First-principles data

Q: What does r2SCAN give for orthorhombic Sc2S2Te in Immm, No. 71?
A: The unit-cell volume (Z = 2) is 252.5 Å³.

Q: What does PBEsol give for orthorhombic CrThS3 in Pnma, No. 62 (remark: not the ground state)?
A: The unit-cell volume is 367.7 Å³ and the number of atoms in the cell is 20.

Q: What does r2SCAN give for monoclinic Hg2Pt7U in C2/m, No. 12?
A: The unit-cell volume (20 atoms) is 344.0 Å³.

Q: What does r2SCAN give for cubic Cr2Mo6CN in Fm-3m, No. 225?
A: The unit-cell volume (Z = 4) is 553.6 Å³.

Q: What does PBEsol+U give for 2H-CuYO2 in P6_3/mmc, No. 194?
A: The unit-cell volume (8 atoms) is 121.8 Å³ and the volume per atom is 15.23 Å³.

Q: What does PBE give for monoclinic Sn11Cu13Mn2Mg in C2, No. 5?
A: The unit-cell volume (54 atoms) is 973.6 Å³.

Q: What does r2SCAN give for orthorhombic sodium perchlorate in Cmcm, No. 63?
A: The unit-cell volume (Z = 4) is 316.6 Å³.

Q: What does r2SCAN give for delafossite CuAlO2 in R-3m?
A: The unit-cell volume (hexagonal axes, 12 atoms) is 118.7 Å³ and the volume per atom is 9.889 Å³.